1. Ba4MnTaO8(010) in Cmmm, top layer Ba2O2, then MnTaO4: r2SCAN+U moment within spheres of topmost atoms (Mn) 3.35 μB
2. SrV3O7(011) in Pmmn, top layer 2 O, then Sr: r2SCAN+U moment within spheres of topmost atoms (V) 0.57 μB
3. SnMoF5(010) in C2/c, top layer Sn, then 2 F, F, 2 F and 2 Mo: r2SCAN+U moment within spheres of topmost atoms (Mo) 1.69 μB
4. CuTi2O2(PO4)2 in P21/c, (001) surface, ending in Ti over O: r2SCAN moment within spheres of topmost atoms (Cu) 0.67 μB
5. BaTm2CoO5 in Pnma, (001) surface, ending in Co over 2 O: r2SCAN+U (remark: 4f moments left out) moment within spheres of topmost atoms (Co) 2.31 μB
6. BaDy2NiO5(010) in Immm, top layer 2 O, then BaDy2NiO: r2SCAN+U (remark: 4f moments left out) moment within spheres of topmost atoms (Ni) 1.57 μB
7. FeCoP in Pnma, (001) surface, ending in Fe over P: r2SCAN moment within spheres of topmost atoms (Fe) 2.82 μB
8. Mn3(AsO4)2(011) in P21/c, top layer a half layer of O, then Mn, a half layer of O and As: r2SCAN+U moment within spheres of topmost atoms (Mn) 4.00 μB
9. CeBS3(110) in Pna21, top layer B, then 2 S: r2SCAN moment within spheres of topmost atoms (Ce) 0.99 μB
10. ZrCoSi in Pnma, (101) surface, ending in Zr2Si over Co: r2SCAN moment within spheres of topmost atoms (Co) 0.20 μB
11. C22H24CuN4O4(111) in P-1, top layer H, then a half layer of H, a half layer of H and NH: r2SCAN+rVV10 moment within spheres of topmost atoms (Cu) 0.65 μB
12. NbFeAs in Pnma, (100) surface, ending in Nb over Fe: r2SCAN moment within spheres of topmost atoms (Fe) 2.66 μB
13. M'-type GdTaO4(010), top layer 2 O, then Gd: r2SCAN moment within spheres of topmost atoms (Gd) 6.84 μB
14. FeNF2(401) in C2/m, top layer F, then Fe: r2SCAN+U+rVV10 moment within spheres of topmost atoms (Fe) 3.41 μB
15. Ni3Cu in Pm-3m, (111) surface, ending in Ni3Cu over Ni3Cu: r2SCAN moment within spheres of topmost atoms (Ni) 0.74 μB
16. FeGaAl(011) in Pmmm, top layer a half layer of Fe, then GaAl: r2SCAN moment within spheres of topmost atoms (Fe) 2.72 μB